Simulation summary

According to GGA-PBEsol, K4Ge(P2S6)2 (C2/c) has a unit cell volume (84 atoms) of 2155 Å³.